Simulation summary

According to PBEsol, Mg2Cd2Se3S in P1 (remark: doubtful: two programs disagree under PBEsol) has a conventional cell volume (8 atoms) of 197.3 Å³.
According to r2SCAN, tetragonal Pb3HgTe4 in P4/mmm, No. 123 has a conventional cell volume (Z = 1) of 266.9 Å³.
According to r2SCAN, rhombohedral Sr2CoGe in R3m, No. 160 has a unit cell volume (hexagonal axes) of 369.9 Å³, a number of atoms in the cell of 12 and a volume per atom of 30.83 Å³.
According to r2SCAN+rVV10, AuInTe2 in Pbcn has a conventional cell volume of 509.4 Å³ and a number of atoms in the cell of 16.
At the r2SCAN level, cubic BaNbS3 in Pm-3m, No. 221 shows a unit cell volume of 116.1 Å³ and a number of atoms in the cell of 5.
At the r2SCAN level, monoclinic K3Mg2PaS6 in C2/m, No. 12 shows a unit cell volume (Z = 2) of 577.0 Å³.
According to r2SCAN, monoclinic Ba2BiO4 in C2, No. 5 has a cell volume V of 1036 Å³, a number of atoms in the cell of 56 and a volume per atom of 18.50 Å³.
According to r2SCAN+rVV10, monoclinic Tl3ScO3 in P21/m, No. 11 has a volume of the unit cell (14 atoms) of 257.7 Å³.
At the r2SCAN level, LaInS3 in Pnma shows a unit cell volume of 444.0 Å³ and a number of atoms in the cell of 20.
At the r2SCAN+rVV10 level, tetragonal NiTiTe4 in P4/nbm, No. 125 shows a unit-cell volume of 313.7 Å³ and a number of atoms in the cell of 12.
At the MACE-MPA-0 (machine-learned potential) level, tetragonal Hf3Pd2Zn in P4mm, No. 99 shows a volume of the unit cell (6 atoms) of 109.8 Å³.
According to PET-OMAD-S (machine-learned potential), cubic NaAg3HfSe4 in P-43m, No. 215 has a cell volume of 241.9 Å³ and a number of atoms in the cell of 9.
At the PET-MAD-S 1.6 (machine-learned potential) level, monoclinic ordered Mg0.25Zn0.75Te0.25Se0.75 in Pm, No. 6 shows a unit cell volume (8 atoms) of 200.3 Å³.
According to r2SCAN+rVV10, tetragonal ScTe4 in P4/mcc, No. 124 has a unit cell volume of 311.9 Å³, a number of atoms in the cell of 10 and a volume per atom of 31.19 Å³.
At the PBE+D3(BJ) level, In2GaSe2S in Cm shows a unit cell volume (24 atoms) of 640.4 Å³ and a volume per atom of 26.68 Å³.
According to PET-OMAD-S (machine-learned potential), bcc cesium has a cell volume V of 209.0 Å³, a number of atoms in the cell of 2 and a volume per atom of 104.5 Å³.
According to SOGGA, hexagonal PtCdAg2 in P-6m2, No. 187 has a unit-cell volume of 65.86 Å³ and a number of atoms in the cell of 4.
According to PBEsol, Pb2Sn2MgS5 in R3m has a conventional cell volume (hexagonal axes, Z = 3) of 699.3 Å³.
According to r2SCAN, monoclinic LaScMg4 in Cm, No. 8 has a volume of the conventional unit cell of 311.2 Å³, a number of formula units Z of 2 and a volume per atom of 25.93 Å³.
According to r2SCAN, rock-salt hafnium monocarbide has a unit-cell volume (8 atoms) of 99.92 Å³.
According to PBE, cubic GeTiO3 has a unit cell volume of 58.36 Å³ and a number of formula units Z of 1.
At the r2SCAN level, Zr3Ni3Sb4 in I-43d shows a cell volume V (Z = 4) of 752.0 Å³.
According to vdW-DF3-opt2, monoclinic ordered Zr0.5Ti0.5Te2 in P2/m, No. 10 has a cell volume V of 167.5 Å³ and a number of atoms in the cell of 6.
At the PET-MAD-S 1.6 (machine-learned potential) level, rhombohedral Sc2GeSe in R-3m, No. 166 shows a volume of the conventional unit cell (hexagonal axes) of 250.4 Å³, a number of atoms in the cell of 12 and a volume per atom of 20.87 Å³.